Within r²SCAN+U, Mg5Cr2O7 [P3m1] is found to have a magnetic moment of 0.0 μB/atom.

Within r²SCAN+U, K13Fe4O17 [I-4] is found to have a magnetic moment of 0.0 μB/atom.